Calculated properties

At the DFT-r2SCAN level, ZrNi₂Ga₂ (P4/nmm) shows an electrons per atom (filled shells, Zr 4d) of 2.9, a band centre from the Fermi level (filled shells, Zr 4d) of -2.21 eV, an electrons per atom (filled shells, Ni 3d) of 8.8, a band centre from the Fermi level (filled shells, Ni 3d) of -2.09 eV, an electrons per atom (filled shells, Ga 4s) of 1.2 and a band centre from the Fermi level (filled shells, Ga 4s) of -7.11 eV.
According to DFT-r2SCAN, CaAg2Al3 (P6/mmm) has an electrons per atom (filled shells, Ag 4d) of 9.8, a band centre from the Fermi level (filled shells, Ag 4d) of -5.85 eV, an electrons per atom (filled shells, Al 3p) of 2.7 and a band centre from the Fermi level (filled shells, Al 3p) of -3.21 eV.